DFT results

## Sr2Cu(PO4)2 (space group C2/m), (310) surface, ending in 2 O over O
r²SCAN results
outward shift δz of outer O atoms with respect to mid-slab: 0.00 angstrom

## tetragonal ordered Sn0.5Ge0.5O2 (space group I4_1md), valence-band holes
HSE06 + SOC results
thermopower at 900 K for a doping level of 1e+18 cm⁻³: 697 μV/K
thermopower at 900 K for a doping level of 1e+19 cm⁻³: 499 μV/K
thermopower at 900 K for a doping level of 1e+20 cm⁻³: 305 μV/K
thermopower at 900 K for a doping level of 1e+21 cm⁻³: 136 μV/K

## Fe(110) on YOF(0001)
r²SCAN+rVV10 results
interfacial separation: 2.26 angstrom

## HfMnAl (space group Imma)
r²SCAN results
remark: metallic, and in good metals electrons carry most of the heat
B/G: 1.24
longitudinal sound velocity: 5.10 km/s
shear sound velocity: 3.18 km/s
Debye velocity: 3.50 km/s
Debye temperature: 408 K
glass limit of κ_lat: 0.98 W/m-K

## (310) cubic Ta-W-Sn compound Ta4W3Sn surface (space group Im-3m)
r²SCAN+rVV10 results
surface energy σ: 3.2 J m-2

## rhombohedral lithium protactinium uranium sulfide (Li3PaU3S8) (space group R-3m)
HSE06 results
theoretical minimum direct band gap: 0.19 eV

## orthorhombic ordered Ta0.0625Nb0.9375 (space group Cmmm)
r²SCAN results
width of the photon-energy range with hyperbolic dispersion: 0.00 eV
average imaginary part of the interband relative permittivity (800–2500 nm): 9.7

## Nb3S5 (space group P1)
r²SCAN results
stiffness coefficient c24: 13.0 GPa
stiffness coefficient c25: -1.1 GPa
stiffness coefficient c26: -2.7 GPa
stiffness coefficient c34: 24.3 GPa
stiffness coefficient c35: 4.0 GPa
stiffness coefficient c36: -2.3 GPa